Simulation summary

norsethite barium magnesium carbonate in R-3c, rhombohedral, Mg-on-Ba antisite defect
functional: r2SCAN with HSE06 band edges
remark: further charges may be stable
(0/+1) defect level above the top of the valence band: 1.08 eV
(0/+1) defect level below the bottom of the conduction band: 5.20 eV

BT4 in Pmmn, orthorhombic, O monovacancy, 4e site (0.25, 0.6, 0.94)
functional: r2SCAN with HSE06 band edges
remark: further charges may be stable
(+1/+2) defect level above the top of the valence band: 3.64 eV
(+1/+2) defect level below the bottom of the conduction band: 0.79 eV

ordered W₀.₇₅Mo₀.₂₅S₂ in P-6m2, hexagonal, S monovacancy, Wyck. 2h, x/a = 1/3, y/b = 2/3, z/c = 0.44
functional: r2SCAN+rVV10 with HSE06 band edges
(−1/0) defect level above the top of the valence band: 0.82 eV
(−1/0) defect level below the bottom of the conduction band: 0.50 eV

Ba₄O₃ in P-43m, cubic, N-on-O substitution
functional: r2SCAN+rVV10 with HSE06 band edges
(−1/0) defect level above the top of the valence band: 0.02 eV
(−1/0) defect level below the bottom of the conduction band: 0.43 eV

Hf₂TeS₆ in C2/m, monoclinic, Pm-on-Te substitution
functional: r2SCAN+rVV10 with HSE06 band edges
remark: further charges may be stable; 4f levels left out
(−1/+1) defect level above the top of the valence band: 0.27 eV
(−1/+1) defect level below the bottom of the conduction band: 1.49 eV

NaCl-type strontium monosulfide, P-on-S substitution
functional: r2SCAN+rVV10 with HSE06 band edges
(+1/+3) defect level above the top of the valence band: 0.35 eV
(+1/+3) defect level below the bottom of the conduction band: 3.10 eV
(0/+1) defect level above the top of the valence band: 0.62 eV
(0/+1) defect level below the bottom of the conduction band: 2.82 eV
(−1/0) defect level above the top of the valence band: 1.62 eV
(−1/0) defect level below the bottom of the conduction band: 1.83 eV

caesium selenocyanate in Pnma, orthorhombic, C monovacancy
functional: r2SCAN+rVV10 with HSE06 band edges
(0/+1) defect level above the top of the valence band: 0.64 eV
(0/+1) defect level below the bottom of the conduction band: 4.29 eV
(−1/0) defect level above the top of the valence band: 3.07 eV
(−1/0) defect level below the bottom of the conduction band: 1.86 eV
(−2/−1) defect level above the top of the valence band: 3.91 eV
(−2/−1) defect level below the bottom of the conduction band: 1.02 eV

Bi₂TeO₆ in P2₁/c, monoclinic, Gd-on-Bi substitution
functional: r2SCAN with HSE06 band edges
remark: 4f levels left out
(0/+1) defect level above the top of the valence band: 1.00 eV
(0/+1) defect level below the bottom of the conduction band: 3.91 eV
(−2/0) defect level above the top of the valence band: 3.60 eV
(−2/0) defect level below the bottom of the conduction band: 1.32 eV

bixbyite indium sesquioxide, K at an interstitial site
functional: HSE06
(0/+1) defect level above the top of the valence band: 2.57 eV
(0/+1) defect level below the bottom of the conduction band: 0.03 eV

Ag₂CdGeTeSe₃ in Cm, monoclinic, N-on-Te substitution
functional: DD-RSH-CAM
(−1/0) defect level above the top of the valence band: 0.03 eV
(−1/0) defect level below the bottom of the conduction band: 0.89 eV

BaGeTeO6 in P312, interstitial H
functional: r2SCAN with HSE06 band edges
(−1/+1) defect level above the top of the valence band: 4.05 eV
(−1/+1) defect level below the bottom of the conduction band: 0.97 eV

Zr₂Pt₂GaSb in I-42d, tetragonal, Pt monovacancy
functional: r2SCAN with HSE06 band edges
(−1/0) defect level above the top of the valence band: 1.20 eV
(−1/0) defect level below the bottom of the conduction band: 0.20 eV